DFT results

Task: estimate the r2SCAN+rVV10 result for a chemically disordered alloy of Ge₀.₇₄₃Sr₀.₂₅₇Te (#225).
Answer: mixing enthalpy 59.8 meV/atom, solid-solution interaction parameter W 0.627 eV per shared site, ρ 5.57 g cm⁻³ and excess volume relative to Vegard's law 5.9 %

Q: What does r2SCAN+rVV10 give for a chemically disordered alloy of In₀.₈₇₃Sb₀.₁₂₇P (#216)?
A: The mixing enthalpy is 23.2 meV/atom, the solid-solution interaction parameter W is 0.417 eV per shared site, the ρ is 4.74 g cm⁻³ and the excess volume relative to Vegard's law is -1.4 %.